DFT results

Within PBEsol, the (111) face of orthorhombic Ti4MoNi3 [Cmcm, orthorhombic] is found to have a surface energy σ of 2.3 J/m².

Within r²SCAN, the (0001) face of Mn5Si3-type Y5Si3 (half a plane of Y termination above Y3Si3) is found to have a surface energy σ of 1.2 J/m².

K2InCrF6 [Pmmn] was studied in r2SCAN + SOC, where its MAE density equals 0.0025 MJ/m³, its magnetocrystalline anisotropy (MCA) equals 0.0028 meV per magnetic atom and its spin part of the magnetisation equals 0.19 T.

Within r2SCAN+rVV10, monoclinic MoZn4In8Sn3Sb15Te [Pm, monoclinic] is found to have a maximum local moment m_max of 2.13 μB, a μ_0M of 0.03 T, a magnitude of the spin polarisation of the Fermi-level density of states of 98 % and an energy change from FM to the most stable non-FM ordering of 7 meV per magnetic atom.

Li3GdP2 [P-3m1] was studied in r²SCAN, where its minimum lithium–phosphorus bond distance d_min equals 2.48 angstrom, its closest Li–Li contact distance equals 2.57 angstrom and its minimum gadolinium–phosphorus bond distance d_min equals 2.92 angstrom.

Rb4OCl2 [I4/mmm] was studied in PBEsol (remark: doubtful), where its mean high-frequency relative permittivity equals 2.728 and its directionally averaged long-wavelength refractive index equals 1.652.

Within r²SCAN, orthorhombic Sr2Al3Ge [Pmm2, orthorhombic] is found to have an elastic shear modulus of 38.6 GPa, an elastic modulus (E) of 91.0 GPa, a Poisson's ratio (μ) of 0.18, a D_calc of 3.38 g cm⁻³, a bulk modulus B of 45.1 GPa and a universal anisotropy index (5G_V/G_R + K_V/K_R − 6) of 0.42.

orthorhombic YNiAl4 [Cmcm, orthorhombic] was studied in r²SCAN, where its ρλ along the worst axis equals 33.6 ×10⁻¹⁶ Ω m².

monoclinic CeMoO4Cl [Pc, monoclinic] was studied in r2SCAN+U, where its minimum molybdenum–oxygen bond distance d_min equals 1.74 angstrom, its minimum cerium–oxygen bond distance d_min equals 2.46 angstrom and its minimum cerium–chlorine bond distance d_min equals 2.98 angstrom.

rhombohedral Li4Cu3FeO8 [R-3m, rhombohedral] was studied in r2SCAN+U, where its effective hole mass parallel to the ab plane equals 2.1 m_0.